First-principles data

Q: What does r²SCAN+rVV10 give for Cu2Bi [Fm-3m, no. 225]?
A: The M_tot per f.u. is 0.00 μ_B.